Computed values

Calculations on Lu4S5O (C2, #5) with GGA-PBEsol yield a cell volume V of 421.3 Å³, a number of formula units Z of 2 and a volume per atom of 21.07 Å³. With GGA-PBE, we obtain for D03 triiron silicide a cell volume V (16 atoms) of 177.8 Å³.